[HSEsol] kyawthuite (bismuth antimonate): volume of the conventional unit cell (24 atoms) = 306.0 Å³
[HSE06] O8 P2 Rb1 Ta1 in C2/m, #12: conventional cell volume = 392.8 Å³, number of formula units Z = 2
[PBEsol] Co2 Cu2 Fe1 Pt4 in Cm, #8: unit-cell volume = 233.4 Å³, number of formula units Z = 2
[r2SCAN] As3 P1 Pt2 in R-3, #148: volume of the conventional unit cell (hexagonal axes, 36 atoms) = 629.3 Å³
[SevenNet-0 (machine-learned potential)] CsKBi2O4 in C2: unit cell volume = 382.0 Å³, number of formula units Z = 2, volume per atom = 23.87 Å³
[PET-OMat-S+D3(BJ) (machine-learned potential)] 3R-molybdenum diselenide: unit cell volume (hexagonal axes, Z = 3) = 177.4 Å³
[rev-vdW-DF2] Ag3 Cu1 Hf2 Sc2 in I4mm, #107: volume of the unit cell (16 atoms) = 304.8 Å³, volume per atom = 19.05 Å³
[LDA] RuCu3 in Fm-3m: unit cell volume (16 atoms) = 187.2 Å³